| formula | symmetry | theory | long-wavelength birefringence in the independent-particle approximation with HSE06 bands | HSE06 independent-particle refractive index in the long-wavelength limit |
|---|---|---|---|---|
| GdSeF | P4/nmm | HSE06 with independent particles, at long wavelengths | 0.214 | 2.43 |